the cubic ZnS(110)/CuGaS$_2$(110) heterojunction was studied in r2SCAN+rVV10, where its valence band offset of ZnS with respect to CuGaS$_2$ equals -1.14 eV.
Within r2SCAN+rVV10, monolayer SnO on IrTe2 is found to have an unrelaxed work of adhesion of 0.322 J/m², a height of the monolayer above the substrate surface of 3.25 Å and a WF of the contact of 5.098 eV.
ordered Sr$_{0.5}$Ca$_{0.5}$Pt in P$\bar{6}$m2, no. 187 was studied in r2SCAN, where its unsigned quadrupole coupling constant (QCC) of Ca equals 2.66 MHz and its Ca NQR frequency ν$_{NQR}$ (highest line) equals 0.569 MHz.
Within r2SCAN, Na$_3$OsO$_4$(OH)$_2$ in P2$_1$/m, no. 11 is found to have an energy above the convex hull of 0.0 meV per atom, a crystal binding energy relative to isolated atoms of 4.22 eV/atom, a theoretical density of 4.32 g cm⁻³ and an energy of formation including the spin-orbit interaction of -1.463 eV/atom.
Within r2SCAN+rVV10, La6NSe3S2 in C2/m is found to have a resistivity–mean free path product along the worst axis of 39.2 ×10⁻¹⁶ Ω m².
SrYAu in P4/nmm, no. 129 was studied in r2SCAN, where its imaginary part of the dielectric constant due to interband transitions at 3 eV equals 6.5 and its imaginary part of the dielectric constant due to interband transitions at 5 eV equals 5.4.
Within HSE06, CaSnAs$_2$O$_8$ in C2/m, no. 12 (fixed CaSnP$_2$O$_8$ cell) is found to have a mean NN distance of 1.746 Å and a mean bond length between the As site and its 4 nearest neighbours of 1.672 Å.
Within r2SCAN+U, CrVO3 in R-3 is found to have a cell volume per atom of 9.9 Å^3/atom.
Within r2SCAN shifted to the HSE06 gap, TlAl3S5 in C2/m is found to have a zero-frequency electronic refractive index of 2.55, a high-frequency dielectric constant of 6.49, a refractive index at 589 nm of 2.69, a birefringence Δn at long wavelengths of 0.030, a birefringence (λ = 589 nm) of 0.047 and a V-number of 14.
Within a dielectric-dependent hybrid+SOC, the junction between KNbO$_3$ and BaTiO$_3$, coherently strained to (001)-oriented BaHf$_{0.5}$Ti$_{0.5}$O$_3$ (remark: this method failed a lab check: barrier for electrons) is found to have a conduction band offset of BaTiO$_3$ with respect to KNbO$_3$ of 0.316 eV.
C$_4$H$_{13}$GaN$_2$ in P$\bar{1}$, no. 2 was studied in r2SCAN+rVV10, where its conduction-band density-of-states effective mass equals 0.70 m_0, its effective conduction band density of states (300 K) equals 1.5e+19 per cm³, its ΔE to next CB equals 1.10 eV, its effective hole mass equals 4.7 m_0, its hole DOS effective mass equals 6.6 m_0 and its effective density of states at the valence band edge at room temperature equals 4.3e+20 per cm³.
the RhSi/O-terminated diamond(100) interface was studied in r2SCAN with HSE06 band edges (remark: this method failed its lab check), where its n-type barrier height equals 2.38 eV and its p-type barrier height equals 2.92 eV.
Within r2SCAN+rVV10, Tl2PuSbTe4 in P2/m is found to have a m$_e$* of 5.10 m_0.
Within r2SCAN+SOC, n-type carriers in RhSnSbO$_6$ in P4$_2$nm, no. 102 is found to have a maximum S²σ/τ at room temperature of 8.1 ×10¹⁰ W/(m K² s), a maximum S²σ/τ at 600 K of 24 ×10¹⁰ W/(m K² s) and a maximum S²σ/τ at 900 K of 42 ×10¹⁰ W/(m K² s).
A neutral missing N atom (V$_\text{N}$) (next to 3 Al and 1 In) in ordered In$_{0.25}$Al$_{0.75}$N in Amm2, no. 38 (32-site supercell) was studied in r2SCAN, where its net spin magnetisation per cell equals 1 μB and its largest on-site spin moment equals 0.052 μB.
Within r2SCAN, YScIrO$_6$ in P$\bar{3}$1c, no. 163 (temp. 600 K) is found to have a lattice thermal conductivity κ$_L$ of an individual 100 nm crystallite along the a axis of 2.9 W/(m·K), an intragranular κ$_{lat}$ along the b axis (grain size 100 nm) of 2.9 W/(m·K) and a lattice thermal conductivity along the c axis within a single 100 nm grain of 2.3 W/(m·K).
CaMgP$_2$O$_7$ in P$\bar{1}$, no. 2 was studied in r2SCAN, where its specific heat c$_v$ at 298 K equals 0.749 J g⁻¹ K⁻¹.
Ce$_2$OBr$_3$ in C2/m, no. 12 was studied in r2SCAN+rVV10, where its width of the fully spin-polarized energy window below the VBM equals 0.11 eV and its energy separation between the spin-up and spin-down conduction band minima equals 0.22 eV.
Within r2SCAN+rVV10, Ba$_2$ZnSbP in P2$_1$/m, no. 11 (temp. 300 K) is found to have a phonon frequency at 50% of cumulative κ$_{lat}$ (grain size 100 nm) of 51 cm^-1 and a phonon frequency at 90% of cumulative κ$_{lat}$ (grain size 100 nm) of 105 cm^-1.
Within r2SCAN with HSE06 band edges, the TiB$_2$/InAlAs$_2$(001) interface (remark: this method failed a lab check: a barrier's change between two contacts on one III–V crystal; this method failed a lab check: a barrier's change between two nitrides or other such compounds on Si or Ge) is found to have an n-type barrier height of 0.50 eV and a p-type barrier height of 0.86 eV.
Ga$_3$Al$_3$P$_2$Sb$_4$ in P3m1, no. 156 was studied in PBEsol, where its wavenumber of the lowest-lying optical phonon at the Brillouin zone centre (negative if imaginary) equals 31.58 cm^-1.
CdGeAsP in I2$_1$2$_1$2$_1$, no. 24 (temp. 600 K) was studied in r2SCAN, where its 3rd-order/2nd-order force ratio in percent for thermal displacements with classical statistics equals 25, its percent 4-phonon contribution to τ⁻¹ of heat-carrying phonons equals 21 and its 100 × κ$_C$/(κ$_P$ + κ$_C$) equals 3.
Tl$_3$Mn$_2$Cl$_2$F$_5$ in I4/mmm, no. 139 was studied in r2SCAN+U+rVV10, where its m$_e$* equals 0.58 m_0.
Within r2SCAN+rVV10 with HSE06 band edges, Nd_Pt in Rb2PtCl6 in Fm-3m, cubic is found to have a ZPL energy for electron capture by the 0 charge state of 2.05 eV, a reorganisation energy λ for electron capture by a centre of charge 0 of 1.18 eV, an average phonon energy for electron capture in charge state 0 of 21 meV, a lower bound on the Huang–Rhys factor S for electron capture in charge state 0 of 56.8, a classical barrier for electron capture by multiphonon emission at a center of charge 0 of 0.16 eV and a luminescence peak if a centre of charge 0 captures an electron radiatively of 0.88 eV.
Within r2SCAN, CoNi$_2$Pt$_3$ in Cmmm, no. 65 is found to have a g(E$_F$) of 0.94 per eV per atom.
Within r2SCAN+rVV10, LiSrPuTe$_3$ in P2$_1$/m, no. 11 is found to have a shortest Li–Te distance of 2.75 Å, a shortest Pu–Te distance of 3.11 Å and a shortest Sr–Te distance of 3.37 Å.
Gd$_4$RhIn in F$\bar{4}$3m, no. 216 was studied in r2SCAN, where its shortest Gd–Rh distance equals 2.84 Å, its shortest In–In distance equals 3.19 Å and its shortest Gd–In distance equals 3.28 Å.
Within r2SCAN+rVV10, ordered Mg$_{0.5}$Cd$_{0.5}$Te$_{0.75}$Se$_{0.25}$ in Cm, no. 8 is found to have a B$_0$ of 43 GPa.
Within TPSS, HfReSi in P$\bar{6}$2m, no. 189 is found to have an electronic density of states near the Fermi level (within about 0.2 eV) of 0.262 states/eV per atom.
Within r2SCAN, ordered BaHf$_{0.5}$Ti$_{0.5}$O$_3$ in Fm$\bar{3}$m, no. 225 is found to have an energy above the convex hull of 5 meV per atom, a crystal binding energy relative to isolated atoms of 6.74 eV/atom, a theoretical density of 7.29 g cm⁻³ and an energy of formation including the spin-orbit interaction of -3.526 eV/atom.
Yb$_2$O$_2$S in P$\bar{3}$m1, no. 164 (temp. 600 K) was studied in r2SCAN, where its wavenumber below which vibrational modes carry 50% of the heat current equals 67 cm^-1 and its wavenumber below which vibrational modes carry 90% of the heat current equals 134 cm^-1.
ordered Sr$_{0.5}$Ca$_{0.5}$S in R$\bar{3}$m, no. 166 was studied in r2SCAN, where its theoretical density equals 3.137 g cm⁻³, its mean NN distance equals 2.914 Å, its unit-cell parameter a equals 4.155 Å, its unit cell dimension c equals 20.38 Å and its mean bond length between the S site and its 6 nearest neighbours equals 2.940 Å.